{"formula": "Cu2CdSnSeS3", "sg": "No. 8", "case": "temperature: 300", "xc": "PBEsol", "remark": "without scattering by electrons", "largest eigenvalue of the κl tensor at 300 K (Peierls–Boltzmann equation, DFT-PBEsol) [W/(m K)]": 6.64, "average lattice thermal conductivity of the isotopically pure crystal at 300 K (BTE, PBEsol) [W/(m K)]": 6.14, "phonon thermal conductivity in the a direction at 300 K from the BTE with PBEsol force constants [W/(m K)]": 6.64, "PBEsol phonon thermal conductivity in the b direction at 300 K from Boltzmann transport theory [W/(m K)]": 6.53, "c-axis lattice thermal conductivity at 300 K (BTE, PBEsol) [W/(m K)]": 5.65}